| Compound | Space group | Theory | Unit cell volume [Å³] | Number of formula units Z | Volume per atom [Å³] |
|---|---|---|---|---|---|
| AlInGaTe3 | C2/m | PET-OMat-S (machine-learned potential) | 667.8 | 4 | 27.82 |